Calculated properties

Hf1 O4 Zr1 (space group P-4m2, tetragonal)
functional: r2SCAN meta-GGA
cell volume: 66.71 Å³
number of formula units Z: 1

Al1 In1 Mg1 O4 (space group R3m, rhombohedral)
functional: MACE-MPA-0+D3(BJ) (machine-learned potential)
cell volume (hexagonal axes): 237.5 Å³
number of atoms in the cell: 21